{"formula": "Ag2CdSiS2Se2", "sg": "C2, monoclinic", "case": "uniaxial [010] strain of -0.8%", "xc": "r2SCAN", "harmonic average of the effective mass of holes over crystal directions [m_0]": 1.008, "ΔE vs. the undeformed cell [meV per atom]": 0.147, "axial stress under uniaxial loading (tensile positive) [GPa]": -0.226}